* tetragonal UPdSb$_{2}$ (P4/nmm), neutral Pd self-interstitial ($\mathrm{Pd_{i}}$), 32-atom cell, from the pure elements: MACE-MPA-0 (machine-learned potential) formation enthalpy 0.4 eV
* CsGdTe4 (P4/nbm): r²SCAN+rVV10 298 K rms displacement ⟨u_c²⟩^(1/2) of cesium atoms 0.152 angstrom, √⟨u_⊥c²⟩ of Cs at 298 K 0.172 angstrom, 298 K rms displacement ⟨u_c²⟩^(1/2) of gadolinium atoms 0.148 angstrom, √⟨u_⊥c²⟩ of Gd at 298 K 0.100 angstrom, 298 K rms displacement ⟨u_c²⟩^(1/2) of tellurium atoms 0.151 angstrom, √⟨u_⊥c²⟩ of Te at 298 K 0.113 angstrom
* tetragonal Cr$_{4}$MnAl (P4/mmm): DFT-r2SCAN mean Cr Bader volume 13.8 Å³, mean Mn Bader volume 13.8 Å³, mean Al Bader volume 12.6 Å³
* Cs2Fe(SO4)2·2H2O (P-1): r²SCAN+U volume 14 Å³/atom